{"formula": "In₂AlPBi₂", "sg": "I-4m2", "xc": "DFT (LDA)", "volume of the unit cell [Å³]": 369.4, "number of atoms in the cell": 12}
{"formula": "AlWTaTi", "sg": "Imm2", "xc": "HSEsol+SOC", "volume of the unit cell [Å³]": 127.9, "number of atoms in the cell": 8, "volume per atom [Å³]": 15.99}
{"formula": "LiCoNiGe", "sg": "F-43m", "xc": "PET-OMat-S (machine-learned potential)", "volume of the unit cell (16 atoms) [Å³]": 178.7, "volume per atom [Å³]": 11.17}
{"formula": "SrNa₃", "sg": "Immm", "xc": "DFT-r2SCAN", "volume of the unit cell (8 atoms) [Å³]": 345.7}
{"formula": "CaPd2Ag", "sg": "I4/mmm", "xc": "DFT-r2SCAN", "volume of the unit cell [Å³]": 286.6, "number of atoms in the cell": 16}
{"formula": "Cu₂NiCo", "sg": "C2/m", "xc": "DFT-r2SCAN", "volume of the unit cell (16 atoms) [Å³]": 178.8, "volume per atom [Å³]": 11.17}
{"formula": "InTeSe₃", "sg": "P2₁/m", "xc": "r2SCAN+rVV10", "volume of the unit cell [Å³]": 278.5, "number of formula units Z": 2}
{"formula": "SnAg₂Se₂Te", "sg": "Cmc2₁", "xc": "PBEsol+D3(BJ)", "volume of the unit cell (Z = 4) [Å³]": 666.8}
{"formula": "AsN", "sg": "C2/m", "xc": "SCAN+rVV10", "volume of the unit cell (8 atoms) [Å³]": 182.2}
{"formula": "TaLi₂SbO₆", "sg": "P4/m", "xc": "PET-OMAD-S (machine-learned potential)", "volume of the unit cell (Z = 1) [Å³]": 112.5}
{"formula": "CrCuF₈", "sg": "P-1", "xc": "r2SCAN+U", "volume of the unit cell (20 atoms) [Å³]": 263.6}
{"formula": "In₈PAs₆Sb", "sg": "Pmm2", "xc": "PET-OMAD-S (machine-learned potential)", "volume of the unit cell [Å³]": 457.8, "number of formula units Z": 1, "volume per atom [Å³]": 28.61}